half-Heusler titanium nickel stannide (F-43m); PBEsol; unit cell volume (Z = 4): 202.1 Å³